Rb3HfF7 (space group Cm) by r2SCAN meta-GGA → E_above_hull 0.0 meV/atom, cohesive energy per atom 4.89 eV per atom, volumetric mass density 4.33 g cm⁻³, heat of formation with spin-orbit effects included -3.552 eV per atom
Li₄NiSeO₆ (space group C2) by r2SCAN+U → E_above_hull 0.0 meV/atom, volumetric mass density 4.23 g cm⁻³
C₈H₈AgF₃N₄O₃S (space group P1̄) by r2SCAN+rVV10 → E_above_hull 277 meV/atom, cohesive energy per atom 4.66 eV per atom, volumetric mass density 2.36 g cm⁻³
Tl₂Pd₂O₇ (space group Fd3̄m) by r2SCAN meta-GGA → E_above_hull 0.0 meV/atom, cohesive energy per atom 3.66 eV per atom, volumetric mass density 9.36 g cm⁻³, heat of formation with spin-orbit effects included -0.708 eV per atom